Calculated properties

r2SCAN predicts that a small electron polaron in Ag2GeMgS4 (#82) (remark: no self-trapped carrier was found) has a self-trapping energy of 0.00 eV.
HSE06 predicts that Sb_Ge or Sb_Si substitutional defect at the C49-TiSi2(010)/Si0.5Ge0.5(001) interface (sheet concentration of 1.62×10¹⁴ atoms/cm²) (remark: a lone dopant may differ; an idealized interface; the same calculation in r2SCAN failed its lab check) has a barrier height for electrons (Φ_B,n) of 0.65 eV and a Schottky barrier height for holes of 0.28 eV.
r2SCAN predicts that SrAl2TeO6 (C2/c) (at 300 K) has a frequency at 50% cumulative lattice thermal conductivity of 57 cm^-1 and a frequency at 90% cumulative lattice thermal conductivity of 218 cm^-1.
r2SCAN predicts that the gallium–boron complex (GaMg–BMg) in magnesium oxide has an E_b (positive = bound) for (B(Mg)–Ga(Mg))²⁺ from B(Mg)⁺ + Ga(Mg)⁺ of 0.02 eV and an E_b (positive = bound) for (B(Mg)–Ga(Mg))⁰ from B(Mg)⁺ + Ga(Mg)⁻ of 1.33 eV.
r2SCAN gives C2GeSSc4 (#187) a principal component of the electric field gradient at the sulfur site of 2.55 ×10²¹ V/m², a sulfur electric field gradient (EFG) asymmetry parameter of 0.00, a magnitude of e²qQ/h at the S site of 4.28 MHz and a max. NQR freq. (S) of 2.14 MHz.
r2SCAN gives the YZn12/6H-SiC(000-1) contact an interfacial energy of 1.90 J m⁻².
r²SCAN with HSE06 band edges gives a carbon vacancy (VC) in antifluorite beryllium carbide (remark: further charges may be stable) an E(2+/+) - E_VBM of 1.57 eV and an E_CBM - E(2+/+) of 0.34 eV.
r²SCAN shifted to the HSE06 gap gives CsNa3O4Pb (#2) a long-wavelength refractive index of 1.82, a clamped-ion dielectric permittivity ε(∞) of 3.30, a refractive index at 589 nm of 1.90, a long-wavelength birefringence of 0.026, a birefringence value (Δn) at λ = 589 nm of 0.027 and a V-number of 11.